First-principles data

Br6MgPb2 in P-3m1, No. 164 by WC → cell volume V 273.2 Å³, number of atoms in the cell 9
copper monoxide in Cmc21, No. 36 by PET-OMat-S (machine-learned potential) → volume of the unit cell 92.27 Å³, number of atoms in the cell 8
GdLiS2 in R-3m, No. 166 by MACE-MPA-0 (machine-learned potential) → unit cell volume (hexagonal axes, 12 atoms) 250.5 Å³, volume per atom 20.88 Å³
Co6Pd2FeNi in Amm2 by GGA-PBEsol → unit cell volume 229.6 Å³, number of formula units Z 2, volume per atom 11.48 Å³
AsGa2P in P3m1, No. 156 by PBE+D3 → unit-cell volume 88.02 Å³, number of formula units Z 1
HgMgSeTe3Zn2 in Pm, No. 6 by GGA-PBEsol → volume of the conventional unit cell 233.5 Å³, number of atoms in the cell 8
CoFePt2 in Cmmm, No. 65 by MACE-MPA-0 (machine-learned potential) → volume of the unit cell 442.0 Å³, number of formula units Z 8
MoO2Sc in P-1, No. 2 by r²SCAN → cell volume V 613.4 Å³, number of formula units Z 12
wurtzite cadmium(II) selenide in P63mc, No. 186 by GGA-PBE → unit cell volume (Z = 2) 119.6 Å³, volume per atom 29.91 Å³
Ge2Sb2Zr5 in Cmce, No. 64 by r2SCAN+rVV10 → conventional cell volume 762.8 Å³, number of atoms in the cell 36
LiO6Sn2Ti in I4/m, No. 87 by r²SCAN → conventional cell volume (20 atoms) 225.4 Å³
Ag4Sr in I4/mmm, No. 139 by r2SCAN+rVV10 → unit-cell volume (Z = 2) 218.0 Å³
Cl5HMg3OS8W4 in P3, No. 143 by r²SCAN → cell volume (22 atoms) 446.2 Å³, volume per atom 20.28 Å³
ISnY in P4/nmm, No. 129 by r2SCAN+rVV10 → volume of the conventional unit cell 175.1 Å³, number of formula units Z 2, volume per atom 29.19 Å³
BaGa2Ni2 in I4/mmm, No. 139 by r2SCAN+rVV10 → volume of the conventional unit cell 188.8 Å³, number of atoms in the cell 10, volume per atom 18.88 Å³
Ga3Sn5 in R-3m, No. 166 by DFT-LDA → unit cell volume (hexagonal axes, Z = 3) 558.1 Å³